We ran DFT (PBEsol) on Pb3CdS4 in R-3m and found that its softest optical mode frequency at q = 0 (negative if unstable) is 41.65 1/cm, its coefficient of linear expansion at 300 K averaged over the three principal axes is 18.42 ×10⁻⁶ K⁻¹, its Grüneisen γ(300 K) is 2.187, its constant-pressure heat capacity (Cp) at 300 K is 199.68 J/(mol K) and its third-law entropy at 298.15 K is 342.88 J/(mol K). We ran PET-OMAD-S (machine-learned potential) on SnKAs in P6_3mc, no. 186 and found that its softest optical mode frequency at q = 0 (negative if unstable) is 36.47 1/cm, its coefficient of linear expansion at 300 K averaged over the three principal axes is 14.33 ×10⁻⁶ K⁻¹, its CTE perpendicular to c at 300 K is 5.335 ×10⁻⁶ K⁻¹, its CTE ∥ c at 300 K is 32.33 ×10⁻⁶ K⁻¹, its Grüneisen γ(300 K) is 0.866 and its constant-pressure heat capacity (Cp) at 300 K is 73.38 J/(mol K).